{"compound": "wurtzite-stannite MgCu2SiS4", "method": "r2SCAN shifted to the HSE06 gap", "refractive index na at 589 nm": 2.46, "refractive index nb at 589 nm": 2.52, "nc(589 nm)": 2.53}